Calculated properties

r2SCAN run on MgPbSe2 (P4/mmm) finished: a = 4.174 Å, cell parameter along the c axis = 5.896 Å, ρ = 6.295 g/cc, mean nearest-neighbour distance = 2.948 Å